First-principles data

At the r2SCAN level, the Mo3 Nb2 Ti1 (110) surface (space group P4/mmm) (d_slab = 9.0 Å) shows a γ_surf of 2.51 J/m2.

According to r2SCAN+rVV10, the K2 S5 Sc4 (0001) surface (space group P-3m1) has a γ_surf of 0.33 J/m2.

At the r2SCAN level, the Ge3 V5 (111) surface (space group I4/mcm) shows a γ_surf of 1.92 J/m2.

According to MACE-MPA-0 (machine-learned potential), the Ge1 Hf1 O8 Sn2 (100) surface (space group Cmmm) (d_slab = 9.9 Å) has a γ_surf of 0.96 J/m2.

At the PBEsol level, the Mo1 Ru2 Ti1 (111) surface (space group Fm-3m) shows a γ_surf of 2.35 J/m2.

According to r2SCAN, the (100) surface of TiNbFe4 (space group F-43m) (ending in half a plane of Ti over 2 Fe) has a γ_surf of 2.73 J/m2.

At the r2SCAN level, the C1 Ga1 Ti3 (010) surface (space group Cmcm) shows a γ_surf of 2.17 J/m2.

At the r2SCAN+rVV10 level, the Mg5 Se1 Te4 (01-18) surface (space group R3m) shows a γ_surf of 0.59 J/m2.

At the r2SCAN level, the Ni9 Re7 (111) surface (space group I4/mmm) shows a γ_surf of 2.48 J/m2.

At the r2SCAN level, the Co3 La1 Si2 (110) surface (space group Imma) (spin-paired calculation) shows a γ_surf of 1.94 J/m2.

According to r2SCAN, the Ge3 Ti2 (111) surface (space group Cmce) has a γ_surf of 1.30 J/m2.

According to r2SCAN, the As2 Bi1 Cs5 Si1 (10-1) surface (space group P21/m) (remark: perhaps lowered by a distortion) has a γ_surf of 0.14 J/m2.

At the r2SCAN+SOC level, the Pd5 Sn1 (110) surface (space group Cmme) (d_slab = 6.8 Å) (remark: doubtful: it includes the strain energy of another functional's geometry) shows a γ_surf of 1.36 J/m2.

At the r2SCAN+rVV10 level, the Cu2 Ga2 Se1 Te3 (30-1) surface (space group C2) shows a γ_surf of 0.55 J/m2.

According to r2SCAN+rVV10, the (11-20) surface of LaNiCu2 (space group R3m) (8.2 Å film) has a γ_surf of 1.55 J/m2.

At the r2SCAN level, the (11-1) surface of Au2NbSbO6 (space group C2/m) shows a γ_surf of 0.86 J/m2.

At the PBEsol level, the As1 Hf1 Rh1 (10-10) surface (space group P-62m) (d_slab = 11.4 Å) shows a γ_surf of 2.15 J/m2.

At the r2SCAN level, the (210) surface of Al2O3 (space group P4/m) shows a γ_surf of 1.18 J/m2. In experiments on Al2O3 (phase not stated), the mean surface energy is 0.905 J/m² (face).

According to r2SCAN, the Nb6 Ni16 Si7 (311) surface (space group Fm-3m) (spin-paired calculation) has a γ_surf of 2.74 J/m2.

At the r2SCAN level, the In1 Ir1 Zr1 (11-21) surface (space group P-62m) shows a γ_surf of 1.51 J/m2.

According to r2SCAN, the Ba3 O4 Zn1 (010) surface (space group Pnma) has a γ_surf of 0.52 J/m2.

At the r2SCAN level, the Ca1 Co4 (104) surface (space group I4/mmm) shows a γ_surf of 1.65 J/m2.

According to HSE06, the Mn1 Ni5 Pt4 (110) surface (space group P4/m) (d_slab = 8.4 Å) (remark: doubtful: it includes the strain energy of another functional's geometry) has a γ_surf of 1.92 J/m2.

According to PBEsol, the Ag1 Au1 In1 (110) surface (space group I4mm) (d_slab = 12.6 Å) has a γ_surf of 0.57 J/m2.